Computed values

Within r²SCAN, ThCo$_{2}$P$_{2}$ (P4/nmm) is found to have a computed band gap of 0.00 eV.
Within r2SCAN+rVV10, α-SnS(011) (S-terminated, with Sn beneath) is found to have a directionally averaged tensile surface stress of 0.2 N/m.
Ti2VCl6 (C2/m) was studied in r2SCAN+U+rVV10, where its absolute value of the nuclear quadrupole coupling constant of vanadium equals 0.498 MHz and its highest NQR transition frequency for V equals 0.104 MHz.
ZrPoS (P3m1) was studied in r2SCAN+rVV10, where its ε$_{2}$^inter(0.5 eV) equals 2.7, its ε$_{2}$^inter(0.75 eV) equals 13, its ε$_{2}$^inter(1 eV) equals 16, its ε$_{2}$^inter(1.25 eV) equals 31, its ε$_{2}$^inter(1.5 eV) equals 16 and its ε$_{2}$^inter(2 eV) equals 6.5.